Calculations on Ba3Cd2Sb4 (C2/m) with r²SCAN yield a cell volume (18 atoms) of 639.2 Å³.